DFT results

Compound; Space group; Method; Result
trigonal SbTeCl; #156; r²SCAN; "unit-cell volume (Z = 1) 97.92 Å³; volume per atom 32.64 Å³"
Ta6CN5; R32; r²SCAN; "unit cell volume (hexagonal axes) 391.4 Å³; number of atoms in the cell 36; volume per atom 10.87 Å³"
ThS; Fm-3m; MACE-MPA-0 (machine-learned potential); "cell volume 187.5 Å³; number of formula units Z 4; volume per atom 23.44 Å³"
orthorhombic In4AlP4As; #44; r2SCAN+D3(BJ); "volume of the unit cell 495.7 Å³; number of formula units Z 2; volume per atom 24.79 Å³"
orthorhombic BaBiCuS3; #63; optPBE-vdW; "unit-cell volume 590.2 Å³; number of formula units Z 4"
tetragonal BaAg2BiSb; #129; r2SCAN+rVV10; "conventional cell volume 277.5 Å³; number of formula units Z 2"
cubic Gd3AlB; #221; PET-OMat-S (machine-learned potential); "conventional cell volume 128.1 Å³; number of formula units Z 1; volume per atom 25.62 Å³"
monoclinic ZrSnPtSe4S2; #8; rev-vdW-DF2; cell volume V (18 atoms) 420.9 Å³
MgI2; R-3m; r2SCAN+rVV10; "cell volume V (hexagonal axes) 619.1 Å³; number of formula units Z 6"
tetragonal PoGa2S4; #87; rVV10+SOC; unit cell volume (Z = 2) 349.9 Å³
rhombohedral InS; #160; PBE+D3; "unit cell volume (hexagonal axes) 325.0 Å³; number of formula units Z 6"
rhombohedral Sr6CdZr(BO3)6; #148; HSE06; "volume of the unit cell (hexagonal axes) 1229 Å³; number of atoms in the cell 96; volume per atom 12.80 Å³"
La2CoNiC; P4/mmm; MACE-MPA-0 (machine-learned potential); "unit cell volume 99.30 Å³; number of formula units Z 1"
monoclinic KNb3O2N4; #15; r2SCAN+rVV10; "unit-cell volume 582.4 Å³; number of atoms in the cell 40; volume per atom 14.56 Å³"
Pb4Se3Te; P4/mmm; PET-MAD-S 1.6 (machine-learned potential); "unit-cell volume 248.5 Å³; number of formula units Z 1; volume per atom 31.06 Å³"
orthorhombic GaS; #58; r²SCAN; "unit cell volume 182.3 Å³; number of atoms in the cell 8"